Calculated properties

compound; functional; remark; result
TcP₃(100) (Pnma)/AlGaN₂(010) (Pmc2₁) [wurtzite (10-10)] stack, fit 3; r2SCAN+rVV10; -; "interfacial work of separation 1.57 J m-2; shortest nearest-neighbour distance across the interface 1.75 Å; dipole potential step across the interface 0.642 eV"
Fm-3m TiN(100) on I41/amd HfSiO4(110); r2SCAN+rVV10; this method failed a lab check: work of separation; interfacial work of separation 1.03 J m-2
Fm-3m Al(100) on Cmcm La3TaO7(001); r2SCAN+rVV10; this method failed a lab check: work of separation; interfacial work of separation 1.01 J m-2
SrTiN₂(001) (P4/nmm)/ZrO₂(001) (P4₂/nmc) stack; r2SCAN+rVV10; -; "interfacial work of separation 0.87 J m-2; shortest nearest-neighbour distance across the interface 2.04 Å; dipole potential step across the interface -1.60 eV"
Si₃Ge(110) (P-4m2) [diamond structure (100)]/Ba₂ZrS₄(001) (I4/mmm) stack; r2SCAN+rVV10; -; "interfacial work of separation 0.63 J m-2; shortest nearest-neighbour distance across the interface 2.13 Å; dipole potential step across the interface 1.73 eV"
Cu(111)/fluorite-structured ThO₂(110) stack; r2SCAN+rVV10; this method failed a lab check: a work of adhesion's change between two substrates; "interfacial work of separation 0.95 J m-2; work of adhesion W_ad (at most 2γ_metal) 0.95 J m-2; θ_c 119 degrees"
P42/mnm TaO2(100) on Ibam Ti6Ge5(110); r2SCAN+rVV10; -; "interfacial work of separation 2.26 J m-2; shortest nearest-neighbour distance across the interface 1.88 Å; contact potential difference Φ(TaO₂) − Φ(Ti₆Ge₅) 0.329 eV"
HfZrO₄(001) (P2₁) [ferroelectric hafnia (100)]/Bi₂Te₂S(0001) (R-3m) stack; r2SCAN+rVV10; -; "interfacial work of separation 0.318 J m-2; shortest nearest-neighbour distance across the interface 3.17 Å; dipole potential step across the interface 0.306 eV"